Simulation summary

| formula | method | remark | static dielectric constant |
|---|---|---|---|
| melt-quenched amorphous Zr<sub>0.93</sub>Ta<sub>0.07</sub>O<sub>x</sub> | r2SCAN meta-GGA | a learned potential made the glass | 24.382 |
| melt-quenched amorphous Si<sub>0.86</sub>P<sub>0.14</sub>O<sub>x</sub> | r2SCAN meta-GGA | a learned potential made the glass | 3.925 |
| melt-quenched amorphous Se<sub>0.43</sub>Si<sub>0.32</sub>Ge<sub>0.25</sub> | r2SCAN meta-GGA | a learned potential made the glass | 12.020 |
| melt-quenched amorphous Sn<sub>0.71</sub>Ga<sub>0.29</sub>O<sub>x</sub> | r2SCAN meta-GGA | a learned potential made the glass | 13.446 |
| melt-quenched amorphous Se<sub>0.55</sub>Ge<sub>0.24</sub>Te<sub>0.21</sub> | r2SCAN meta-GGA | a learned potential made the glass | 10.7 |
| melt-quenched amorphous zinc tin indium oxide (Sn/(Zn+Sn+In) = 0.3, In/(Zn+Sn+In) = 0.15) | r2SCAN meta-GGA | a learned potential made the glass | 13.609 |
| melt-quenched amorphous silicon aluminum oxynitride (Si<sub>0.62</sub>Al<sub>0.38</sub>O<sub>1.164</sub>N<sub>0.431</sub>) | r2SCAN meta-GGA | a learned potential made the glass | 7.200 |
| melt-quenched amorphous Hf-Zr-O (cation ratio Hf:Zr = 81:19) | r2SCAN meta-GGA | a learned potential made the glass | 20.453 |
| melt-quenched amorphous Si<sub>0.84</sub>Ca<sub>0.16</sub>O<sub>x</sub> | r2SCAN meta-GGA | a learned potential made the glass | 5.154 |
| melt-quenched amorphous Zr<sub>0.63</sub>Ta<sub>0.2</sub>La<sub>0.17</sub>O<sub>x</sub> | r2SCAN meta-GGA | a learned potential made the glass | 20.853 |
| melt-quenched amorphous SiGeO<sub>x</sub> (Si:Ge = 72:28) | r2SCAN meta-GGA | a learned potential made the glass | 4.376 |
| amorphous Ge44S23Te22Se11 | r2SCAN meta-GGA | a learned potential made the glass | 19.834 |
| melt-quenched amorphous Si<sub>0.86</sub>Mg<sub>0.14</sub>O<sub>x</sub> | r2SCAN meta-GGA | a learned potential made the glass | 4.460 |
| melt-quenched amorphous Hf<sub>0.48</sub>La<sub>0.37</sub>Al<sub>0.15</sub>O<sub>x</sub> | r2SCAN meta-GGA | a learned potential made the glass | 19.947 |
| melt-quenched amorphous Te<sub>0.55</sub>Ge<sub>0.27</sub>As<sub>0.18</sub> | r2SCAN meta-GGA | a learned potential made the glass | 23.375 |